HgGa2Se3S [P1] / HSE06 / calculated smallest valence-to-conduction band separation at the same k-point: 2.05 eV / calculated SOC-corrected band gap: 1.95 eV / calculated spin-orbit-corrected direct band-gap energy: 1.95 eV
GdBi11O12(SO3)6 [P1] / HSE06 / calculated smallest valence-to-conduction band separation at the same k-point: 3.72 eV
RbHClF [Ima2] / HSE06 / calculated smallest valence-to-conduction band separation at the same k-point: 6.41 eV / calculated SOC-corrected band gap: 6.40 eV
BaBi2O4 [C2/m] / HSE06+D3 / calculated smallest valence-to-conduction band separation at the same k-point: 3.71 eV / volumetric mass density: 8.05 g/cm3 / energy above the convex hull of competing phases: -11 meV per atom
Rb2MnNp2S6 [C2/m] / HSE06 / calculated smallest valence-to-conduction band separation at the same k-point: 2.21 eV
tetradymite-type Bi2Te2Se [R-3m] / HSE06 / calculated smallest valence-to-conduction band separation at the same k-point: 0.71 eV / calculated SOC-corrected band gap: 0.25 eV / calculated spin-orbit-corrected direct band-gap energy: 0.25 eV; vs experimental value: band gap = 0.3 eV (n-type)
SnPO4 [P21/c] / HSE06 / calculated smallest valence-to-conduction band separation at the same k-point: 4.89 eV / calculated SOC-corrected band gap: 4.77 eV / calculated spin-orbit-corrected direct band-gap energy: 4.88 eV
Ba3SrO4 [Cmmm] / GW (G₀W₀@r²SCAN) / calculated smallest valence-to-conduction band separation at the same k-point: 3.96 eV / QP renormalization factor Z_VBM: 0.75 / Z_CBM: 0.84 / calculated SOC-corrected band gap: 3.87 eV / calculated spin-orbit-corrected direct band-gap energy: 3.87 eV